Ca2Mg10AlIn2Ga (C2)
functional: HISS
unit cell volume (32 atoms): 759.8 Å³

pyrochlore Lu2Ti2O7 (Fd-3m)
functional: r2SCAN
unit cell volume: 988.2 Å³
number of formula units Z: 8
volume per atom: 11.23 Å³